Calculated properties

crystal; symmetry; theory; result
Co₃ZnGa₃; No. 62; r2SCAN; cell volume (Z = 8) 695.0 Å³
InGaNBi; P3m1; PBEsol; "cell volume 87.68 Å³; number of formula units Z 1"